Task: estimate the DFT (r2SCAN) result for cubic TiFe₄Sn (#216).
Answer: permittivity at 633 nm (ε1) -2.0 and permittivity at 633 nm (ε2) 23